Au₅Zn₄Si (space group P4/mmm) was studied in r2SCAN, where its cell volume equals 158.6 Å³, its number of atoms in the cell equals 10 and its volume per atom equals 15.86 Å³.
BaMgAgGa (space group R3m) was studied in PET-OMAD-S (machine-learned potential), where its volume of the conventional unit cell (hexagonal axes, 12 atoms) equals 331.1 Å³.
Within PBEsol, CuPS2 (space group Amm2) is found to have a unit cell volume of 123.2 Å³, a number of formula units Z of 2 and a volume per atom of 15.40 Å³.
Within PBE, Ge₅C (space group P-62m) is found to have a unit cell volume (Z = 2) of 230.8 Å³.
MgCu₂S₂ (space group P-3m1) was studied in mBEEF, where its unit cell volume equals 77.19 Å³ and its number of formula units Z equals 1.
GaB₂N₂P (space group Amm2) was studied in rVV10, where its cell volume V equals 324.9 Å³ and its number of formula units Z equals 4.
Within rVV10, C₆H₂₃N₃NiO₇Se (space group P-1) is found to have a cell volume of 692.4 Å³ and a number of atoms in the cell of 82.
Within r2SCAN, Co₂RhIr (space group R3m) is found to have a cell volume V (hexagonal axes) of 151.4 Å³ and a number of formula units Z of 3.